Calculated properties

DFT (r2SCAN) predicts that YScMgCo (P4mm) has a Sc–Co nearest-neighbor distance of 2.73 Å, an Y–Co nearest-neighbor distance of 2.93 Å and a Sc–Mg nearest-neighbor distance of 3.24 Å.
r2SCAN+rVV10 gives Ba$_{2}$Sb (Pnma) a Ba–Sb nearest-neighbor distance of 3.56 Å.
DFT (r2SCAN) predicts that LaMgSn (P6$_{3}$/mmc) has a Mg–Sn nearest-neighbor distance of 2.88 Å and a La–Mg nearest-neighbor distance of 3.47 Å.
r2SCAN+U predicts that K$_{2}$PuHfO$_{6}$ (Fm-3m) has a Pu–O nearest-neighbor distance of 2.07 Å, a Hf–O nearest-neighbor distance of 2.08 Å and a K–O nearest-neighbor distance of 2.93 Å.